Calculated properties

rhombohedral Zr2CN (space group R-3m); PET-MAD-S 1.6 (machine-learned potential); volume of the conventional unit cell (hexagonal axes): 151.1 Å³; number of atoms in the cell: 12
rhombohedral SnSb2Se2Te2 (space group R3m); DFT (LDA); conventional cell volume (hexagonal axes, Z = 3): 592.5 Å³
hexagonal Th2HfSnC2 (space group P63/mmc); DFT-PBEsol; unit cell volume (12 atoms): 234.8 Å³; volume per atom: 19.57 Å³
Cd4Te3Se (space group Pmm2); r2SCAN+rVV10; volume of the unit cell: 263.6 Å³; number of atoms in the cell: 8
monoclinic Ba2PmPaAs4 (space group P2/m); r2SCAN+rVV10; unit-cell volume: 242.7 Å³; number of formula units Z: 1
zinc-blende aluminum arsenide; DFT-r2SCAN; unit cell volume (8 atoms): 183.0 Å³
ScMgPd2Al4 (space group Amm2); DFT-r2SCAN; cell volume V: 275.2 Å³; number of atoms in the cell: 16
trigonal LaY2In3 (space group P-3m1); DFT-PBE; volume of the unit cell: 169.5 Å³; number of atoms in the cell: 6
monoclinic ordered W0.5Mo0.5Te2 (space group C2/m); rev-vdW-DF2; unit-cell volume (24 atoms): 609.8 Å³
orthorhombic W3MoS6Se2 (space group Imm2); GFN1-xTB (tight binding); unit cell volume: 421.7 Å³; number of formula units Z: 2
monoclinic YSc3O6 (space group P21/m); DFT-r2SCAN; volume of the unit cell (20 atoms): 230.2 Å³; volume per atom: 11.51 Å³
LiOH (space group P4/nmm); SevenNet-l3i5+D3(BJ) (machine-learned potential); conventional cell volume: 50.19 Å³; number of atoms in the cell: 6
(NO)(BF3)(B2F7) (space group P1); r2SCAN+rVV10; unit cell volume (Z = 1): 179.7 Å³; volume per atom: 11.98 Å³
Ni3CuAl4 (space group P4/mmm); DFT-HSE06; unit cell volume (Z = 1): 96.89 Å³
orthorhombic TcCoAl4 (space group F222); DFT-r2SCAN; cell volume (Z = 4): 322.6 Å³
monoclinic SnSe2O6 (space group P21/c); MACE-MPA-0 (machine-learned potential); unit cell volume (Z = 2): 292.0 Å³; volume per atom: 16.22 Å³